Calculations on Cu2InGaTe4 (I-4) with derived from AMSET without the carriers' screening of phonons (r2SCAN's bands fitted to HSE06's, with spin-orbit coupling), and from the phonons' Boltzmann equation (r2SCAN+rVV10) yield a ZT_max (p-type, T = 600 K, κ_ph scaled from 300 K) of 0.344.
With derived from AMSET without the carriers' screening of phonons (r2SCAN's bands fitted to HSE06's, with spin-orbit coupling), and from the phonons' Boltzmann equation (r2SCAN+rVV10), we obtain for monoclinic AsS2 (P2_1) a ZT_max (p-type, T = 600 K, κ_ph scaled from 300 K) of 0.3.
Calculations on Th3PN3 (R-3) with derived from AMSET without the carriers' screening of phonons (r2SCAN's bands fitted to HSE06's, with spin-orbit coupling), and from the phonons' Boltzmann equation (r2SCAN) yield a ZT_max (p-type, T = 600 K, κ_ph scaled from 300 K) of 0.098.
Calculations on LiNO3 (R-3c) with derived from AMSET without the carriers' screening of phonons (r2SCAN's bands fitted to HSE06's, with spin-orbit coupling), and from the phonons' Boltzmann equation (r2SCAN+rVV10) yield a ZT_max (p-type, T = 600 K, κ_ph scaled from 300 K) of 0.101.